DFT results

We ran r2SCAN on Ba5Ga6 (space group P63/mcm) and found that its first-neighbor distance r(Ga–Ga) is 2.68 angstrom and its nearest-neighbour Ba–Ga distance is 3.44 angstrom.
When electron self-trapping in orthorhombic barium orthosilicate is calculated with r2SCAN, the E_trap is 0.21 eV, the depth of the level below the bottom of the conduction band is 1.18 eV, the strain energy of the distorted lattice is 0.97 eV and the hopping energy barrier E_hop is 0.06 eV.
We ran r2SCAN+rVV10 on Ti2AsTe2 (space group R-3m) and found that its interband part of Im ε(ω) at a photon energy of 3 eV is 16 and its interband part of Im ε(ω) at a photon energy of 5 eV is 6.5.
When the point defect Mo_Nb in NbSe2Cl2 (space group P-1) is calculated with the study of a defect (r2SCAN+rVV10, against HSE06's band edges), the defect formation energy at mid-gap under the most favorable growth conditions is 0.92 eV.
When V2S3 (space group P21/m) is calculated with r2SCAN, the heat of formation is -1.2 eV/atom.
When Ca4ZnFe3Si8O24 (space group P2) is calculated with r2SCAN+U, the V/N is 11 Å^3/atom.
When the (001) surface of Sc3Zr2Co2 (space group C2/m) (Sc-terminated, with Co beneath) is calculated with r2SCAN, the vacuum work function is 2.9 eV.
When Ba8Pd2As (space group P-1) is calculated with r2SCAN+rVV10, the product of resistivity and electron mean free path along the least favourable axis is 131 ×10⁻¹⁶ Ω m² and the transport spin polarisation is -8 %.
When La3Rh2Ga3 (space group C2/m) is calculated with r2SCAN, the product of resistivity and electron mean free path along the least favourable axis is 35.5 ×10⁻¹⁶ Ω m².
We ran r2SCAN on SrLuMgZr2N5 (space group R3m) and found that its heat of formation is -1.6 eV/atom.
We ran HISS on Ag2In2Se3S (space group Pm) and found that its V/N is 27 Å^3/atom.
When Al3B2Sb5 (space group I-4m2) (-4.5% biaxial strain in the (001) plane, other dimensions held) is calculated with HSE06 (remark: doubtful: two programs disagree under PBEsol), the E_strained − E_unstrained is 54.78 meV/atom.
We ran r2SCAN on RbAc(SeO3)2 (space group Cc) and found that its electric field gradient (EFG) Vzz at rubidium nuclei is -4.77 ×10²¹ V/m², its Rb-site field-gradient asymmetry parameter is 0.75, its Rb quadrupolar coupling constant CQ (absolute value) is 15.4 MHz, its position of the highest-frequency peak in the rubidium NQR spectrum is 8.39 MHz, its electric field gradient (EFG) Vzz at actinium nuclei is 18.7 ×10²¹ V/m² and its Ac-site field-gradient asymmetry parameter is 0.60.
When Ag2PdHg2Cl8 (space group C2/m) is calculated with rVV10, the CBM effective mass is 1.43 m_0.
We ran r2SCAN on ZrOsP (space group Pnma) and found that its σ_abs/V for a small spherical nanoparticle in water at λ = 400–700 nm is 10 μm²/μm³ and its σ_abs/V for a small spherical nanoparticle in water at λ = 700–1350 nm is 3.0 μm²/μm³.
We ran r2SCAN+U+rVV10 on BaAg2MnBr8 (space group P-1) and found that its effective mass of holes at 8° to the b-axis is 4.3 m_0 and its effective mass of holes at an angle of 21° to [101] is 9.1 m_0.
When the (001) surface of VO(S2O7)(SO4) (space group P-1) (O-terminated, with 2 O beneath, from the bulk band edges) is calculated with HSE06 (remark: The electron affinity lies outside the usual range, so it may be wrong), the surface electron affinity is 9.1 eV.
We ran r2SCAN+rVV10 on AuCrTe2 (space group R-3m) and found that its K0 is 56 GPa.
We ran r2SCAN on Zr2SbS (space group R3m) and found that its electron occupation of the 4d subshell per zirconium atom is 3.3, its occupied Zr 4d band centre relative to EF is -3.18 eV, its electron occupation of the 5s subshell per antimony atom is 1.5, its occupied Sb 5s band centre relative to EF is -10.15 eV, its electron occupation of the 5p subshell per antimony atom is 3.6 and its occupied Sb 5p band centre relative to EF is -3.31 eV.
We ran HSE06 on the point defect Co_La in a-La40O60 (mean over sites) (remark: this method missed its lab check; a learned potential made the glass) and found that its vertical transition level (-1 → -2) relative to the valence band maximum is 4.58 eV, its EC − Et, vertical transition -1 → -2 is 0.18 eV, its vertical transition level (-2 → -1) relative to the valence band maximum is 2.23 eV and its EC − Et, vertical transition -2 → -1 is 2.53 eV.
When ZnBeTe2 (space group Pmc21) is calculated with r2SCAN+rVV10, the electron occupation of the 3d subshell per zinc atom is 10, the occupied Zn 3d band center relative to the valence band maximum is -7.08 eV, the electron occupation of the 5s subshell per tellurium atom is 1.6, the occupied Te 5s band center relative to the valence band maximum is -11.38 eV, the electron occupation of the 5p subshell per tellurium atom is 4.6 and the occupied Te 5p band center relative to the valence band maximum is -2.79 eV.
We ran HSE06 on the Sb_Ge–F_O complex in argutite (germania) and found that its transition level (2+/0) above Ev is 3.32 eV and its transition level (2+/0) below Ec is 0.42 eV.
We ran r2SCAN+rVV10 on CsNaSeCl6 (space group P312) and found that its V/N is 33 Å^3/atom.
When Ga3In2As4Sb (space group R3m) is calculated with r2SCAN, the lowest optical-branch frequency at the BZ center (negative for an imaginary mode) is 30.53 1/cm, the average κL at 300 K is 10.84 W/(m K), the lattice thermal conductivity perpendicular to the c axis at 300 K is 12.79 W/(m K) and the mean κ_lat of the monoisotopic crystal at T = 300 K is 10.93 W/(m K).